DFT results

Compound	Symmetry	Method	Result
AgCu2Ti2	R3m	DFT-PBE	unit cell volume (hexagonal axes) 229.8 Å³; number of atoms in the cell 15
TaVC2	P-6m2	DFT-PBEsol	unit cell volume (Z = 1) 46.93 Å³
zinc-blende CdS	F-43m	PBE+D3(BJ)	cell volume 201.2 Å³; number of formula units Z 4
BeCN2	I-42d	DFT-HSE06	unit-cell volume (Z = 8) 302.8 Å³
Ba3SnTi2O9	P4/mmm	DFT-PBEsol	volume of the unit cell (15 atoms) 201.0 Å³; volume per atom 13.40 Å³
CdZn3S3Te	P3m1	BEEF-vdW	unit-cell volume (8 atoms) 195.0 Å³; volume per atom 24.38 Å³
Ta2Nb3VC3	P3m1	DFT (LDA)	cell volume 116.9 Å³; number of formula units Z 1
Cs3AuSe2	R-3c	r²SCAN+rVV10	conventional cell volume (hexagonal axes, Z = 6) 1553 Å³